First-principles data

With r2SCAN, we obtain for Ca3PtAl3Ge2 (P-62m) a DOS at the Fermi level (SOC included) of 0.32 per eV per atom.
With r2SCAN, we obtain for the TaPt2/InAlP2(110) interface a specific interfacial energy of 0.79 J/m2.
With HSE06 + spin-orbit coupling, we obtain for Ba3V2Se8 (R-3m) an a-axis electrical conductivity per relaxation time σ/τ of the undoped material at 900 K of 0.0021 ×10¹⁸ per Ω m s and an intrinsic electrical conductivity in the c direction divided by the relaxation time at 900 K of 0.00037 ×10¹⁸ per Ω m s.
Calculations on H2HgNCl (Pmma) (-1% [010] uniaxial strain) with DD-r²SCANH yield a calculated energy band gap of 5.01 eV.